DFT results

Sc4C2S (R-3m) by r²SCAN (remark: the magnetic order is undecided) => max. atomic moment 0.04 μB, spontaneous magnetization 0.04 T, absolute spin polarisation at the Fermi level 41 %
GaV2O4 (P2/c) by r2SCAN+U+rVV10 => max. atomic moment 2.04 μB, spontaneous magnetization 0.00 T, energy of the lowest non-ferromagnetic order relative to the ferromagnetic state -103.9 meV per magnetic atom
Cu8NiTa10F60 (I4/m) by r2SCAN+U (remark: the magnetic order is undecided) => max. atomic moment 1.76 μB, spontaneous magnetization 0.01 T, energy of the lowest non-ferromagnetic order relative to the ferromagnetic state 0.0 meV per magnetic atom
Sr7In3N2 (Cmmm) by r²SCAN => max. atomic moment 0.22 μB, spontaneous magnetization 0.00 T, absolute spin polarisation at the Fermi level 0.00 %, energy of the lowest non-ferromagnetic order relative to the ferromagnetic state -19 meV per magnetic atom